Simulation summary

## Li2MnIrO6 (space group C2)
r²SCAN+U results
conduction-band effective mass along a: 6.7 mₑ
effective mass of electrons along the crystallographic b axis: 13 mₑ

## LiCa2NpN4 (space group I4/mmm)
DFT (r2SCAN) results
m_e* (∥ ab): 7.4 mₑ
electron mass parallel to the c-axis: 5.2 mₑ

## AgTiMoO₆ (space group P1)
DFT (r2SCAN) results
m_n* at 21° to the bc-plane normal: 1.5 mₑ
electron effective mass at 7° from [01−1]: 3.1 mₑ
electron effective mass at 20° from [1−1−1]: 29 mₑ

## TlOH (space group P2₁)
r²SCAN+rVV10 results
conduction-band effective mass along a: 0.29 mₑ
effective mass of electrons along the crystallographic b axis: 0.36 mₑ
electron effective mass perpendicular to the ab plane: 0.86 mₑ

## Tl₂BaCr₂O₈ (space group R-3m)
DFT (r2SCAN) results
m_e* (∥ ab): 6.2 mₑ
electron mass parallel to the c-axis: 12 mₑ

## SrCaMnNbO₆ (space group I-4m2)
r²SCAN+U results
m_e* (∥ ab): 0.36 mₑ

## C₁₇H₉Cl₂NO₃Pb (space group P-1)
r²SCAN+rVV10 results
m_e* at 2° from c: 2.7 mₑ
electron effective mass along a direction 10° from [100]: 6.9 mₑ

## Zn2V4O9 (space group P-1)
r²SCAN+U results
m_e* at 14° from b: 3.3 mₑ
m_n* at 19° to the bc-plane normal: 11 mₑ
m_e* at 13° from c: 18 mₑ

## RbUReO₆ (space group Imm2)
r²SCAN+U results
conduction-band effective mass along a: 0.27 mₑ
electron mass parallel to the c-axis: 1.7 mₑ
effective mass of electrons along the crystallographic b axis: 3.2 mₑ

## RbSiSe₃ (space group P-1)
r²SCAN+rVV10 results
m_n* at 19° to the bc-plane normal: 0.46 mₑ
m_e* at 20° from b: 1.1 mₑ
electron effective mass in a direction tilted 14 degrees from the perpendicular to the ab plane: 3.3 mₑ

## Rb₂PbPuTe₄ (space group P2/m)
r²SCAN+rVV10 results
effective mass of electrons along the crystallographic b axis: 2.7 mₑ
electron effective mass at 3° from [10−1]: 22 mₑ

## CaCuScTe3 (space group Cmcm)
r²SCAN+rVV10 results
conduction-band effective mass along a: 0.34 mₑ
effective mass of electrons along the crystallographic b axis: 1.4 mₑ
electron mass parallel to the c-axis: 1.5 mₑ